Crystal & Space group & Method & Result \\
\hline
YOs3B2 & P6/mmm & MACE-MPA-0 (machine-learned potential) & volume of the unit cell (Z = 1) 80.76 Å³; volume per atom 13.46 Å³ \\
CsNaLa2O4 & P-6m2 & DFT-r2SCAN & unit-cell volume 150.7 Å³; number of formula units Z 1; volume per atom 18.84 Å³ \\